compound & space group & functional & remark & result \\
\hline
Fe$_2$Co & P$\bar{3}$m1 & hybrid DFT (HSE06) & - & total spin moment 7.77 μB per formula unit \\
Hf2Ni2GeSi & P21/m & DFT (r2SCAN) & - & total magnetic moment 0.00 μB per formula unit \\
CaInGaO$_4$ & Pnma & DFT (r2SCAN) & - & total magnetic moment per formula unit 0.00 μB \\
PdGa & P2$_1$3 & DFT (r2SCAN) & - & total spin moment per formula unit 0.00 μB \\
NiSiTe & R$\bar{3}$m & r2SCAN+rVV10 & - & magnetic moment per formula unit 0.00 μB \\
Na$_2$MnSiSe$_4$ & P$\bar{4}$ & hybrid DFT (HSE06) & - & magnetic moment 0.00 μB per formula unit \\
ZrBrCl & Pnma & r2SCAN+rVV10 & - & total moment μ$_{tot}$ 0.00 μB per formula unit \\
Ca$_2$Ir$_6$B & Fm$\bar{3}$m & DFT (r2SCAN) & - & total spin moment per formula unit 0.00 μB \\
B$_2$AsP & P$\bar{4}$m2 & DFT (r2SCAN) & - & net magnetic moment 0.00 μB/formula unit \\
KMnF3 & I4/mcm & r2SCAN+U & - & total spin moment 0.00 μB per formula unit \\
SbB4Br4 & P4/nnc & r2SCAN+rVV10 & - & total spin moment 0.00 μB per formula unit \\
MgNiO$_2$ & R$\bar{3}$m & r2SCAN+U & - & net moment 0.00 μB/formula unit \\
Cr$_2$Sn$_2$O$_7$ & I4$_1$/amd & PBE+U & - & magnetic moment per formula unit 0.00 μB \\
Rb$_2$Li$_3$MnS$_4$ & Ibam & DFT (r2SCAN) & - & total spin moment 0.00 μB per formula unit \\
HfTi2VO8 & P-4m2 & LAK & another spin order may be lower & total moment μ$_{tot}$ 1.00 μB per formula unit \\
FePtNi & I4mm & mBEEF & another spin order may be lower & total spin moment 4.10 μB/formula unit \\
Fe3Ag & Pm-3m & AM05 & - & total magnetic moment 7.68 μB per formula unit \\
Y$_2$MgZn$_2$ & I4/mmm & DFT (r2SCAN) & - & net magnetic moment 0.00 μB per formula unit \\
SrSbAs & P2$_1$/m & r2SCAN+rVV10 & - & total spin moment 0.00 μB per formula unit \\
V$_2$C & P$\bar{3}$m1 & DFT (r2SCAN) & - & total magnetic moment per formula unit 0.00 μB \\
Fe$_2$Rh$_5$Ir$_5$ & P$\bar{1}$ & DFT (r2SCAN) & - & magnetic moment 0.00 μB per formula unit \\
Ba$_2$PdO$_3$ & Immm & DFT (r2SCAN) & - & net moment per formula unit 0.00 μB \\
Hg$_2$CoBr$_6$ & C2/c & r2SCAN+U+rVV10 & - & total spin moment 0.00 μB/formula unit \\
full-Heusler MnNi$_2$Sb & - & DFT (r2SCAN) & - & net moment 4.3 μB/formula unit \\
Dy$_2$MgTiO$_6$ & P2$_1$/c & hybrid DFT (HSE06) & 4f moments left out & net magnetic moment 0.00 μB/formula unit \\
SiCH2Br2 & Cc & r2SCAN+rVV10 & - & magnetic moment 0.00 μB per formula unit \\
GdZnTl & P6$_3$/mmc & DFT (PBE) & - & magnetic moment 7.36 μB per formula unit \\
NbFeSb half-Heusler & - & rev-vdW-DF2 & - & total spin moment 0.00 μB/formula unit \\
Ni$_2$RhCu & Pmmm & DFT (r2SCAN) & - & net moment per formula unit 2.30 μB \\
Sn(SeO$_4$)$_2$ & P$\bar{3}$ & r2SCAN+rVV10 & - & magnetic moment per formula unit 0.00 μB \\
NbSeCl & R3m & DFT (r2SCAN) & - & magnetic moment per formula unit 0.00 μB \\
MnIr2Au & Pmm2 & LDA (VWN) & not the ground state & magnetic moment per formula unit 3.10 μB \\